* BaYCuCoO<sub>5</sub> (P4mm, no. 99): DFT (PBEsol) (remark: doubtful) total spin moment 0.20 μB per formula unit
* YTi<sub>53</sub>C<sub>27</sub>N<sub>27</sub> (P1, no. 1): r2SCAN meta-GGA net magnetic moment 0.00 μB/formula unit
* CdMnCrO<sub>4</sub> (C2/c, no. 15): r2SCAN+U total magnetic moment 0.00 μB per formula unit
* Sc2Zn16Ge (R3m): r2SCAN meta-GGA total magnetic moment per formula unit 0.00 μB